{"formula": "rock-salt BaO", "case": "under 1.5 GPa", "xc": "PET-OMAD-S (machine-learned potential)", "aggregate compressional wave velocity V_P [km s⁻¹]": 4.581, "transverse sound velocity v_t of the polycrystalline aggregate [km s⁻¹]": 2.512, "elastic-constant Debye temperature T_D [K]": 304.7, "observed": "BaO (rock salt, Fm-3m) at ambient pressure: longitudinal speed of sound 4.528 km/s (296 K, adiabatic, Hill average of single-crystal constants, ultrasonic pulse), transverse speed of sound 2.473 km/s (280 K, adiabatic, Hill average of single-crystal constants, ultrasonic pulse), Debye temperature 297 K (296 K, from elastic constants, Hill average of single-crystal constants)"}
{"formula": "B1 KI", "xc": "PBEsol", "aggregate compressional wave velocity V_P [km s⁻¹]": 2.525, "transverse sound velocity v_t of the polycrystalline aggregate [km s⁻¹]": 1.383, "elastic-constant Debye temperature T_D [K]": 130.9, "observed": "longitudinal speed of sound 2.536 km/s (rock salt, single crystal, 295 K, Hill average of single-crystal constants, ultrasonic pulse), transverse speed of sound 1.375 km/s (rock salt, single crystal, 300 K, Hill average of single-crystal constants, ultrasonic pulse), Debye temperature 131 K (single crystal)"}
{"formula": "ZnSe", "xc": "PBEsol", "aggregate compressional wave velocity V_P [km s⁻¹]": 4.412, "transverse sound velocity v_t of the polycrystalline aggregate [km s⁻¹]": 2.312, "elastic-constant Debye temperature T_D [K]": 273.5, "observed": "longitudinal speed of sound 4.37 km/s, transverse speed of sound 2.46 km/s, Debye temperature 271 K (zincblende, calorimetric, low-temperature limit)"}
{"formula": "Li2CuSn", "sg": "F-43m", "xc": "PET-OMat-S (machine-learned potential)", "aggregate compressional wave velocity V_P [km s⁻¹]": 4.319, "transverse sound velocity v_t of the polycrystalline aggregate [km s⁻¹]": 2.489, "elastic-constant Debye temperature T_D [K]": 329.5}